DFT results

PBEsol gives VZrCaSrO₆ [Pmmm] (remark: another spin order may be lower) a total moment μ_tot of 0.99 μB per formula unit.

r²SCAN gives Cu₂Rh [P6̄2m] (remark: another spin order may be lower) a net magnetic moment per f.u. of 0.53 Bohr magnetons.

r2SCAN+U gives MnAs₂O₅ [P1] a net moment per formula unit of 0.00 μB.

r²SCAN gives RhTb₃Ge₃ [C2/m] (remark: 4f moments left out) a magnetic moment of 0.00 μB per formula unit.